Simulation summary

Crystal & Space group & Method & Result \\
\hline
As$_{6}$CeSr$_{3}$Th$_{2}$ & C2/m, No. 12 & r2SCAN+rVV10 & n(As 4s) per atom summed over filled states 1.6; occupied As 4s band center relative to the valence band maximum -9.34 eV; n(As 4p) per atom summed over filled states 4.1; occupied As 4p band center relative to the valence band maximum -1.31 eV \\
rhombohedral Bi$_{2}$Te$_{2}$Se (0001) on cubic sodium selenide (111) & - & r2SCAN+rVV10 & ideal work of separation 0.250 J/m²; shortest nearest-neighbour distance across the interface 3.14 Å; potential step due to the interface dipole 0.471 eV \\